Simulation summary

Crystal & Space group & Functional & Result \\
\hline
Y₅ZnAl₄ & P4/mmm & r²SCAN & unscreened Drude plasma frequency ħω_p 3.27 eV; minimum unscreened plasma energy over polarizations 2.53 eV; lowest plasmon energy 13.45 eV; plasmonic figure of merit −ε′/ε″ at 633 nm 0.04; opaque-surface solar absorptance α_sol 43 %; luminous transmittance T_lum for a 10 nm thin film 17 % \\
IrAgB & Fdd2 & r²SCAN & unscreened Drude plasma frequency ħω_p 3.11 eV; minimum unscreened plasma energy over polarizations 2.44 eV; lowest plasmon energy 17.75 eV; opaque-surface solar absorptance α_sol 49 %; luminous transmittance T_lum for a 10 nm thin film 24 %; width of the hyperbolic frequency range 0.00 eV \\